| crystal | symmetry | method | result |
|---|---|---|---|
| orthorhombic Sr3PdAs4 | #71 | r²SCAN+rVV10 | volume of the unit cell (Z = 2) 430.0 Å³ |
| monoclinic CaOCl | #12 | DFT (LDA) | volume of the unit cell 214.8 Å³; number of formula units Z 4 |
| orthorhombic ZrNb5 | #65 | DFT-PBEsol | volume of the unit cell (12 atoms) 217.8 Å³; volume per atom 18.15 Å³ |
| monoclinic Sr2N2H | #15 | AM05 | volume of the unit cell 356.2 Å³; number of atoms in the cell 20; volume per atom 17.81 Å³ |
| orthorhombic Sc5Co5Ga | #63 | DFT-r2SCAN | volume of the unit cell 724.2 Å³; number of atoms in the cell 44 |
| tetragonal Ca2Pt7InP3 | #119 | DFT-r2SCAN | volume of the unit cell 446.2 Å³; number of atoms in the cell 26 |
| Sc2NiAl2Si4 | I4/mmm | DFT-r2SCAN | volume of the unit cell 294.5 Å³; number of atoms in the cell 18; volume per atom 16.36 Å³ |
| monoclinic Na4MgGe2Se6 | #5 | DFT-PBEsol | volume of the unit cell (26 atoms) 622.3 Å³ |
| monoclinic ScZr11N16 | #8 | DFT-r2SCAN | volume of the unit cell 758.8 Å³; number of atoms in the cell 56 |
| cubic double perovskite Sr2CrReO6 | - | MACE-MPA-0 (machine-learned potential) | volume of the unit cell 497.6 Å³; number of formula units Z 4 |
| cubic Ba2TaNbO6 | #225 | DFT-r2SCAN | volume of the unit cell 551.1 Å³; number of formula units Z 4 |
| tetragonal YGaOSe2 | #129 | DFT-PBEsol | volume of the unit cell (10 atoms) 189.6 Å³ |
| TaI5Cl6 | P-1 | r²SCAN+rVV10 | volume of the unit cell (12 atoms) 410.3 Å³; volume per atom 34.19 Å³ |
| monoclinic CaAlGeN3 | #4 | DFT-r2SCAN | volume of the unit cell (Z = 2) 150.4 Å³; volume per atom 12.53 Å³ |
| tetragonal TaNiAl2 | #123 | DFT-PBEsol | volume of the unit cell (4 atoms) 55.92 Å³; volume per atom 13.98 Å³ |
| CaCu2O3 | Pmmn | DFT-r2SCAN | volume of the unit cell (Z = 2) 145.9 Å³; volume per atom 12.16 Å³ |